Simulation summary

When Na2Pt(BO3)2 (R-3) is calculated with r²SCAN, the valence-band separation E<sub>v1</sub> − E<sub>v2</sub> is 0.06 eV.
We ran r²SCAN on Bi2O3 (P-421c) and found that its valence-band separation E<sub>v1</sub> − E<sub>v2</sub> is 0.00 eV.
When rhombohedral AcNaTe<sub>2</sub> (R-3m) is calculated with r²SCAN+rVV10, the valence-band separation E<sub>v1</sub> − E<sub>v2</sub> is 0.07 eV.
We ran r²SCAN+rVV10 on rhombohedral InTmRb<sub>2</sub>I<sub>6</sub> (R-3) and found that its valence-band separation E<sub>v1</sub> − E<sub>v2</sub> is 0.79 eV.
We ran r²SCAN+rVV10 on monoclinic C<sub>8</sub>H<sub>7</sub>ClFNO (Cc) and found that its valence-band separation E<sub>v1</sub> − E<sub>v2</sub> is 0.00 eV.
When TlAgPb2Cl6 (R3) is calculated with r²SCAN+rVV10, the valence-band separation E<sub>v1</sub> − E<sub>v2</sub> is 0.02 eV.
When Rb2BeSe2 (Ibam) is calculated with r²SCAN+rVV10, the valence-band separation E<sub>v1</sub> − E<sub>v2</sub> is 0.20 eV.
We ran r²SCAN on hexagonal lanthanum fluoride selenide (P6<sub>3</sub>/mmc) and found that its valence-band separation E<sub>v1</sub> − E<sub>v2</sub> is 0.00 eV.